Compound & Space group & Functional & Result \\
\hline
Y₂NBr₃ & C2/m & LDA & unit cell volume 573.4 Å³; number of atoms in the cell 24 \\
Mn & Im-3m & PET-OMat-S (machine-learned potential) & unit cell volume 22.61 Å³; number of atoms in the cell 2 \\
Ir₅Si₄ & P2/m & r2SCAN & unit cell volume 135.4 Å³; number of atoms in the cell 9; volume per atom 15.04 Å³ \\
Ir4Rh5Ni & P4/mmm & r2SCAN & unit cell volume 136.7 Å³; number of atoms in the cell 10; volume per atom 13.67 Å³ \\
CsCl-type CoZr & - & BLYP & unit cell volume 33.82 Å³; number of atoms in the cell 2 \\
Nb₂CAs MAX phase & - & r2SCANh & unit cell volume 114.1 Å³; number of atoms in the cell 8 \\
SnCuRuSc & F-43m & PET-OMat-S (machine-learned potential) & unit cell volume 266.8 Å³; number of atoms in the cell 16 \\
AsNi₂GaO₆ & R3 & HSE06 & unit cell volume (hexagonal axes) 285.4 Å³; number of formula units Z 3 \\
AlCs₆As₃ & P2₁/m & r2SCAN+rVV10 & unit cell volume (Z = 2) 750.2 Å³ \\
Cd2OTe & I-42d & r2SCAN & unit cell volume 380.6 Å³; number of atoms in the cell 16 \\
ordered W₀.₅Mo₀.₅Si₁.₇₅Ge₀.₂₅ & I4mm & PET-OMat-S (machine-learned potential) & unit cell volume 331.9 Å³; number of atoms in the cell 24 \\
Pd6Ga & R-3 & HISS & unit cell volume (hexagonal axes, Z = 3) 314.1 Å³ \\
AlTlMg₁₀ & C2 & r2SCAN & unit cell volume (Z = 2) 525.0 Å³ \\
Al₅N₂P₂As & R3m & HSE06 & unit cell volume (hexagonal axes, 30 atoms) 495.4 Å³ \\
arsenopyrite-type RhP₂ & - & SevenNet-l3i5 (machine-learned potential) & unit cell volume (12 atoms) 183.9 Å³; volume per atom 15.32 Å³ \\
ordered Hg₂Br₀.₅Cl₀.₅ & R3m & r2SCAN+D3 & unit cell volume (hexagonal axes) 490.3 Å³; number of atoms in the cell 18 \\
CuI & P-43m & r2SCAN+rVV10 & unit cell volume 207.0 Å³; number of atoms in the cell 8; volume per atom 25.87 Å³ \\
Al₈Ti & I4/mmm & optB86b-vdW & unit cell volume 292.9 Å³; number of atoms in the cell 18 \\
AlBP₂ & P3m1 & PBE+D3(BJ) & unit cell volume 168.1 Å³; number of formula units Z 3 \\
gray As & - & PBEsol & unit cell volume (hexagonal axes, 6 atoms) 125.2 Å³ \\
cubic perovskite SnPbO₃ & Pm-3m & PBE & unit cell volume (Z = 1) 71.80 Å³ \\
Ac2O2(CN2) & Cmce & PBE & unit cell volume (28 atoms) 463.1 Å³ \\
NiCd₇O₈ & Cm & PBE+U & unit cell volume (Z = 2) 523.2 Å³ \\
In₂O₃ & C2/m & PBEsol & unit cell volume (Z = 6) 368.6 Å³ \\
BaRaTe6 & P-4 & PBEsol+SOC & unit cell volume (8 atoms) 269.9 Å³ \\
CsHS & P4/nmm & r2SCAN & unit cell volume (6 atoms) 160.8 Å³; volume per atom 26.80 Å³ \\
K2RbBiBr6 & Fm-3m & LDA & unit cell volume 1607 Å³; number of formula units Z 4 \\
BeB₂CN₄ & Pmn2₁ & HSE06 & unit cell volume (16 atoms) 95.04 Å³ \\
PbZnAg₂S₂Te₂ & Fmm2 & r2SCAN & unit cell volume 884.9 Å³; number of atoms in the cell 32 \\
AuPd₂ & I4/mmm & PET-OMAD-S (machine-learned potential) & unit cell volume (6 atoms) 91.93 Å³ \\
Al₂In₂AsSb₃ & Amm2 & MACE-MPA-0 (machine-learned potential) & unit cell volume 498.3 Å³; number of formula units Z 2 \\
CsCl-type AlRu & - & optB88-vdW & unit cell volume (2 atoms) 27.57 Å³ \\